We ran r2SCAN+rVV10 on the (100) surface of BaNiPb₃ in I4mm, no. 107 (no spin) and found that its work function is 3.54 eV.
We ran r2SCAN meta-GGA on the (111) surface of ScMgAl in Cmmm and found that its work function is 3.53 eV.
When a thin (0001)-oriented layer of Al₃La (about 9 Å thick, with In for the outermost Al) is calculated with DFT (PBEsol), the work function is 3.70 eV.
We ran DFT (PBEsol) on a thin (311)-oriented layer of Au (about 9 Å thick, with Al for the outermost Au) and found that its work function is 4.65 eV.
We ran r2SCAN meta-GGA on the (010) surface of PtZr in Cmcm, no. 63 and found that its work function is 3.79 eV.
When the (210) surface of ErPtSi in Pnma is calculated with r2SCAN meta-GGA, the work function is 3.91 eV.
When the (101) surface of BiO₂Y₂ in I4/mmm, no. 139 is calculated with r2SCAN meta-GGA, the work function is 3.94 eV.
We ran r2SCAN meta-GGA on the (100) surface of CaN₂ in I4/mmm, no. 139 (3.5 Å film) and found that its work function is 2.83 eV.
When the (110) surface of full-Heusler Co₂MnSi (5.9 Å film) is calculated with DFT (PBEsol), the work function is 4.85 eV.
When a thin (001)-oriented layer of FeMo₂ (about 13 Å thick ({110} on the underlying cubic axes)) is calculated with PW91, the work function is 4.96 eV.
When a sheet of HfZrS2TeSe is calculated with DFT (PBEsol) (remark: doubtful), the work function is 5.21 eV.
We ran DFT (PBE) on the (001) surface of HfN₂V in Pmmn, no. 59 (10.2 Å film) and found that its work function is 3.64 eV.